DFT results

crystal & symmetry & theory & result \\
\hline
Zr3Tc2Cu & P4/mmm & DFT-r2SCAN & unit cell volume 105.7 Å³; number of atoms in the cell 6 \\
Ru$_{2}$SrAs$_{2}$ & I4/mmm & DFT-PBEsol & unit cell volume (Z = 2) 190.4 Å³ \\
CsI$_{2}$F & P4/mmm & r2SCAN+rVV10 & unit cell volume (Z = 1) 148.3 Å³ \\
SrN6 & Fddd & DFT-PBEsol & unit cell volume (Z = 8) 820.8 Å³ \\
CuYbSb$_{2}$ & P4/nmm & DFT-r2SCAN & unit cell volume (Z = 2) 182.2 Å³ \\
cadmium sulphide (CdS) & I4$_{1}$md & DFT-PBE & unit cell volume (8 atoms) 168.6 Å³; volume per atom 21.07 Å³ \\
Ba2MoN2 & Cmcm & DFT-r2SCAN & unit cell volume 459.4 Å³; number of formula units Z 4; volume per atom 22.97 Å³ \\
Sc$_{4}$BiTe$_{2}$Se & P2/m & DFT-r2SCAN & unit cell volume (8 atoms) 197.1 Å³; volume per atom 24.64 Å³ \\
Bi$_{2}$InMgCs & I$\bar{4}$m2 & r2SCAN+rVV10 & unit cell volume (10 atoms) 357.7 Å³; volume per atom 35.77 Å³ \\
ZrMgP & P4/nmm & DFT-r2SCAN & unit cell volume (Z = 2) 114.6 Å³ \\
MoWO$_{6}$ & P4/nmm & DFT-r2SCAN & unit cell volume 225.3 Å³; number of formula units Z 2 \\
VTaC2 & R-3m & PET-OMAD-S (machine-learned potential) & unit cell volume (hexagonal axes, 12 atoms) 118.6 Å³ \\
ScRbS$_{2}$ & P6$_{3}$/mmc & DFT-PBEsol & unit cell volume 187.5 Å³; number of atoms in the cell 8 \\
SnAu$_{4}$Ca & F$\bar{4}$3m & DFT-r2SCAN & unit cell volume 496.3 Å³; number of formula units Z 4; volume per atom 20.68 Å³ \\
xenon (Xe) & P6$_{3}$/mmc & r2SCAN+D3(BJ) & unit cell volume 122.4 Å³; number of atoms in the cell 2 \\
Fe2Pd3Ni3 & Pmmm & DFT-PBEsol & unit cell volume 98.85 Å³; number of atoms in the cell 8 \\